Task: estimate the optB88-vdW result for K2Ag2Cd2SeS3 (P1).
Answer: unit cell volume 262.1 Å³, number of formula units Z 1 and volume per atom 26.21 Å³

Q: What does DFT-r2SCAN give for Cd2HgZnS4 (Cm, No. 8)?
A: The unit cell volume is 383.2 Å³ and the number of atoms in the cell is 16.

Q: What does DFT-PBE give for TaP2 (I4/mmm, No. 139)?
A: The cell volume V is 86.44 Å³ and the number of formula units Z is 2.

Task: estimate the SevenNet-0 (machine-learned potential) result for AgGe2AsP2 (Cc, No. 9).
Answer: cell volume 547.0 Å³, number of formula units Z 4 and volume per atom 22.79 Å³

Task: estimate the DFT-PBE result for Ti4TeS3 (P-6m2).
Answer: volume of the conventional unit cell 130.8 Å³ and number of formula units Z 1

Q: What does r2SCAN+rVV10 give for AgCuSF6 (P-1)?
A: The unit-cell volume is 947.5 Å³, the number of formula units Z is 8 and the volume per atom is 13.16 Å³.

Task: estimate the DFT-r2SCAN result for NaLiSe (F-43m).
Answer: volume of the conventional unit cell (12 atoms) 266.1 Å³

Task: estimate the revPBE result for rock-salt ZrN (Fm-3m).
Answer: conventional cell volume (8 atoms) 97.87 Å³

Task: estimate the RPBE result for D03 Fe3Ga (Fm-3m).
Answer: unit cell volume 198.6 Å³, number of formula units Z 4 and volume per atom 12.41 Å³

Task: estimate the EAM (force field) result for B2 TaMo.
Answer: cell volume 33.45 Å³ and number of atoms in the cell 2

Task: estimate the PET-OMat-S (machine-learned potential) result for Cu2ZnSnSe4 (Fmm2, No. 42).
Answer: unit cell volume 763.7 Å³ and number of formula units Z 4

Task: estimate the SevenNet-l3i5 (machine-learned potential) result for CaCo2BP (I4mm).
Answer: unit cell volume (10 atoms) 136.1 Å³

Task: estimate the DFT-r2SCAN result for Ag2BeSnTe4 (I-42m).
Answer: unit cell volume (16 atoms) 485.6 Å³ and volume per atom 30.35 Å³

Task: estimate the optB86b-vdW result for RuCu3 (Cmmm, No. 65).
Answer: unit-cell volume 98.48 Å³, number of formula units Z 2 and volume per atom 12.31 Å³

Task: estimate the DFT-r2SCAN result for Ba4PdAu (P4/mmm, No. 123).
Answer: unit cell volume (6 atoms) 241.3 Å³

Task: estimate the DFT (LDA) result for chalcopyrite CuBSe2.
Answer: volume of the conventional unit cell 258.3 Å³, number of atoms in the cell 16 and volume per atom 16.14 Å³

Task: estimate the PBEsol+D3 result for Sr3SSe2 (Immm, No. 71).
Answer: cell volume V (Z = 2) 338.9 Å³ and volume per atom 28.24 Å³

Q: What does DFT (LDA) give for Cs3Au2I (Immm, No. 71)?
A: The unit cell volume (Z = 2) is 539.9 Å³.

Q: What does DFT-r2SCAN give for CeRu4B4 (P42/nmc)?
A: The conventional cell volume (Z = 2) is 211.0 Å³ and the volume per atom is 11.72 Å³.

Task: estimate the DFT (LDA) result for Na6ZnSb2 (C2/m, No. 12).
Answer: cell volume (Z = 2) 467.8 Å³

Q: What does DFT-PBEsol give for Ni2In-type Co2Ge?
A: The volume of the unit cell (Z = 2) is 66.55 Å³.

Task: estimate the SevenNet-0 (machine-learned potential) result for In3GaO6 (R3, No. 146).
Answer: unit cell volume (hexagonal axes) 372.4 Å³, number of atoms in the cell 30 and volume per atom 12.41 Å³

Q: What does optB88-vdW give for 2H-WTe2?
A: The unit cell volume is 158.9 Å³ and the number of atoms in the cell is 6.

Task: estimate the DFT-PBEsol result for Na2FeBr4 (Cmmm, No. 65).
Answer: volume of the conventional unit cell 387.2 Å³ and number of atoms in the cell 14